Within r²SCAN+rVV10, KCaCl3 (Pnma) is found to have a unit cell volume of 557.4 Å³, a number of atoms in the cell of 20 and a volume per atom of 27.87 Å³.
C$_{4}$H$_{14}$Br$_{2}$CoN$_{2}$O$_{6}$ (P2$_{1}$/c) was studied in PBEsol, where its unit cell volume (Z = 2) equals 622.1 Å³.
Within BEEF-vdW, Cu2ZnGeTe2S2 (Fmm2) is found to have a unit cell volume (Z = 4) of 767.4 Å³.
Within HSE06, Sr2GeO4 (Fd-3m) is found to have a unit cell volume of 832.7 Å³ and a number of atoms in the cell of 56.
GeTa$_{13}$Mo$_{7}$Se$_{39}$ (Pm) was studied in r2SCAN, where its unit cell volume equals 1366 Å³ and its number of formula units Z equals 1.
MgAg6In (P4/mmm) was studied in r2SCAN, where its unit cell volume (Z = 1) equals 143.2 Å³.
Within AM05, HgZnSSe (P3m1) is found to have a unit cell volume of 96.15 Å³ and a number of formula units Z of 1.
NbCoAs (Pnma) was studied in r2SCAN, where its unit cell volume equals 167.2 Å³, its number of atoms in the cell equals 12 and its volume per atom equals 13.93 Å³.